Crystal	Theory	Result
antimonselite (diantimony triselenide)	DFT-PBE	cell volume V 598.4 Å³; number of atoms in the cell 20; volume per atom 29.92 Å³
epsilon-zirconium(II) hydride	r2SCAN+rVV10	unit cell volume (Z = 2) 54.54 Å³